rhombohedral Ca₁₃In₆F₄₃ (calcium indium fluoride) (space group R3) / DFT-r2SCAN / energy above hull (E_hull): 18 meV atom⁻¹ / cohesive energy (E_coh): 4.96 eV atom⁻¹ / N(E_F): 0.11 per eV per atom / γ_band: 15.5 mJ/(mol K²) / density ρ: 4.41 g/cm3
Pt12GaSn3 (space group P4/mmm) / DFT-r2SCAN / energy above hull (E_hull): 0.0 meV atom⁻¹ / cohesive energy (E_coh): 5.46 eV atom⁻¹ / N(E_F): 0.35 per eV per atom / γ_band: 13.1 mJ/(mol K²) / density ρ: 17.99 g/cm3 / formation energy with SOC: -0.376 eV atom⁻¹
orthorhombic CaBi₃O₇ (calcium bismuth oxide) (space group Pnma) / DFT-r2SCAN / energy above hull (E_hull): 112 meV atom⁻¹ / cohesive energy (E_coh): 4.04 eV atom⁻¹ / N(E_F): 0.26 per eV per atom / γ_band: 6.8 mJ/(mol K²) / density ρ: 7.60 g/cm3 / formation energy with SOC: -1.293 eV atom⁻¹
Y2Ni12Si7 (space group P-6) / DFT-r2SCAN / energy above hull (E_hull): 13 meV atom⁻¹ / cohesive energy (E_coh): 5.28 eV atom⁻¹ / N(E_F): 0.41 per eV per atom / γ_band: 20.4 mJ/(mol K²) / density ρ: 6.78 g/cm3
tetragonal TiCoIrGe (titanium cobalt iridium germanide) (space group I-4m2) / DFT-r2SCAN / energy above hull (E_hull): 89 meV atom⁻¹ / cohesive energy (E_coh): 5.63 eV atom⁻¹ / N(E_F): 0.15 per eV per atom / γ_band: 1.40 mJ/(mol K²) / density ρ: 11.61 g/cm3 / formation energy with SOC: -0.524 eV atom⁻¹
orthorhombic Ba-Mg compound Ba₂Mg₃ (space group Fdd2) / DFT-r2SCAN / energy above hull (E_hull): 62 meV atom⁻¹ / cohesive energy (E_coh): 1.87 eV atom⁻¹ / N(E_F): 0.91 per eV per atom / γ_band: 10.75 mJ/(mol K²) / density ρ: 2.92 g/cm3
monoclinic Sc₃CoSi₃ (scandium cobalt silicide) (space group C2/m) / DFT-r2SCAN / energy above hull (E_hull): 0.0 meV atom⁻¹ / cohesive energy (E_coh): 5.24 eV atom⁻¹ / N(E_F): 0.44 per eV per atom / γ_band: 7.28 mJ/(mol K²) / density ρ: 3.97 g/cm3
orthorhombic CrCoAs (chromium cobalt arsenide) (space group Pnma) / DFT-r2SCAN / energy above hull (E_hull): 56 meV atom⁻¹ / cohesive energy (E_coh): 3.91 eV atom⁻¹ / N(E_F): 0.35 per eV per atom / γ_band: 2.49 mJ/(mol K²) / density ρ: 7.73 g/cm3
tetragonal Ru-Ga-Sn compound Ru₂GaSn (space group P4/mmm) / DFT-r2SCAN / energy above hull (E_hull): 39 meV atom⁻¹ / cohesive energy (E_coh): 4.86 eV atom⁻¹ / N(E_F): 0.35 per eV per atom / γ_band: 3.28 mJ/(mol K²) / density ρ: 10.82 g/cm3 / formation energy with SOC: -0.185 eV atom⁻¹
orthorhombic Ag-Au-In compound Ag₅AuIn₂ (space group Pbam) / DFT-r2SCAN / energy above hull (E_hull): 41 meV atom⁻¹ / cohesive energy (E_coh): 2.90 eV atom⁻¹ / N(E_F): 0.27 per eV per atom / γ_band: 5.20 mJ/(mol K²) / density ρ: 10.93 g/cm3 / formation energy with SOC: -0.078 eV atom⁻¹
orthorhombic Y-Sn compound YSn (space group Cmcm) / DFT-r2SCAN / energy above hull (E_hull): 33 meV atom⁻¹ / cohesive energy (E_coh): 4.51 eV atom⁻¹ / N(E_F): 0.48 per eV per atom / γ_band: 2.28 mJ/(mol K²) / density ρ: 6.23 g/cm3 / formation energy with SOC: -0.822 eV atom⁻¹
monoclinic YFe₂O₄ (yttrium iron oxide) (space group C2/m) / r2SCAN+U / energy above hull (E_hull): 62 meV atom⁻¹ / N(E_F): 0.16 per eV per atom / γ_band: 2.66 mJ/(mol K²) / density ρ: 4.97 g/cm3
2H-AgNiO₂ (space group P6₃/mmc) / DFT-r2SCAN / energy above hull (E_hull): 0.0 meV atom⁻¹ / cohesive energy (E_coh): 4.11 eV atom⁻¹ / N(E_F): 0.38 per eV per atom / γ_band: 3.60 mJ/(mol K²) / density ρ: 7.29 g/cm3
SrLa4As5 (space group Immm) / r2SCAN+rVV10 / energy above hull (E_hull): 61 meV atom⁻¹ / cohesive energy (E_coh): 5.08 eV atom⁻¹ / N(E_F): 0.62 per eV per atom / γ_band: 14.5 mJ/(mol K²) / density ρ: 5.68 g/cm3
CaW2Al4 (space group I4/mmm) / DFT-r2SCAN / energy above hull (E_hull): 46 meV atom⁻¹ / cohesive energy (E_coh): 4.82 eV atom⁻¹ / N(E_F): 0.51 per eV per atom / γ_band: 8.33 mJ/(mol K²) / density ρ: 7.08 g/cm3 / formation energy with SOC: -0.186 eV atom⁻¹
monoclinic Ca₃Au₄Ge₂ (calcium gold germanide) (space group C2/m) / DFT-r2SCAN / energy above hull (E_hull): 40 meV atom⁻¹ / cohesive energy (E_coh): 3.82 eV atom⁻¹ / N(E_F): 0.44 per eV per atom / γ_band: 9.36 mJ/(mol K²) / density ρ: 8.92 g/cm3 / formation energy with SOC: -0.754 eV atom⁻¹